Simulation summary

compound	space group	theory	magnetic moment per formula unit [μB]
Ti₂CBi	P6₃/mmc, #194	DFT (r2SCAN)	0.00